At the GGA-PBEsol level, N4Sn3Ta9 (P-31m) shows a total magnetic moment of 0.00 μB per formula unit.

According to r2SCAN+rVV10, Ca3Pa2PuAs6 (C2/m) has a total magnetic moment per formula unit of 5.92 μB.

At the r2SCAN+U level, CuLa4O10PtRa2 (Cmmm) shows a total magnetic moment of 1.00 μB per formula unit.

According to r²SCAN, CdCo2S3 (Cc) has a total magnetic moment per formula unit of 0.00 Bohr magnetons.

According to r²SCAN, KO12Se2V3 (Cm) has a magnetic moment per formula unit of 0.00 μB.

At the r2SCAN+rVV10 level, AsCdMg5 (P4/mmm) shows a magnetic moment per formula unit of 0.00 μB.

At the r2SCAN+U level, Ac2MnNiO6 (P-3m1) (remark: the magnetic order is undecided) shows a total magnetic moment of 0.33 μB/formula unit.

At the HSE06 level, SnO (P21/c) shows a total spin moment per formula unit of 0.00 μB.

According to r2SCAN+U+rVV10, MoO6WY (Pna21) has a total magnetic moment of 0.00 μB per formula unit.

At the r²SCAN level, Cu2O4Zn (I41/a) shows a net magnetic moment of 0.00 μB/formula unit.

According to GGA-PBEsol, scheelite O4SmV (remark: other calculations of this phase find no net moment) has a total magnetic moment per formula unit of 5.00 Bohr magnetons.

At the r²SCAN level, VRhGa2 (P4/nmm) shows a total spin moment of 0.00 μB/formula unit.

At the r²SCAN level, FeNi6Pd2 (C2/m) shows a total magnetic moment per formula unit of 8.20 μB.

At the r2SCAN+U level, CuHLiO5S (P21/m) shows a magnetic moment per formula unit of 1.00 μB.

According to r²SCAN, Mg3NO3Ti (P4/mmm) has a net moment of 0.00 μB/formula unit.

At the r2SCANh level, AgSeTl (P4/nmm) shows a total spin moment of 0.00 μB/formula unit.